| compound | space group | method | result |
|---|---|---|---|
| Hf3Al7 | C2/m | DFT-r2SCAN | Hf 5d electron count per atom (filled states) 3.5; centroid of the occupied Hf 5d PDOS (E_F = 0) -2.40 eV; Al 3p electron count per atom (filled states) 2.1; centroid of the occupied Al 3p PDOS (E_F = 0) -3.73 eV |
| HfPd9Cu2 | P4/mmm | DFT-r2SCAN | Hf 5d electron count per atom (filled states) 2.7; centroid of the occupied Hf 5d PDOS (E_F = 0) -3.32 eV; Pd 4d electron count per atom (filled states) 9.3; centroid of the occupied Pd 4d PDOS (E_F = 0) -2.79 eV; Cu 3d electron count per atom (filled states) 9.8; centroid of the occupied Cu 3d PDOS (E_F = 0) -2.13 eV |
| C12H12BiI3N2 | P-1 | r²SCAN+rVV10 | Bi 6s electron count per atom (filled states) 2.0; DOS-weighted average of E − E_VBM over occupied Bi 6s states -9.85 eV; Bi 6p electron count per atom (filled states) 2.1; DOS-weighted average of E − E_VBM over occupied Bi 6p states -3.39 eV; I 5p electron count per atom (filled states) 5.4; DOS-weighted average of E − E_VBM over occupied I 5p states -1.14 eV |
| K3ReO5 | P3121 | DFT-r2SCAN | K 3p electron count per atom (filled states) 6.0; DOS-weighted average of E − E_VBM over occupied K 3p states -11.69 eV; Re 5d electron count per atom (filled states) 3.9; DOS-weighted average of E − E_VBM over occupied Re 5d states -4.51 eV; O 2p electron count per atom (filled states) 4.9; DOS-weighted average of E − E_VBM over occupied O 2p states -1.93 eV |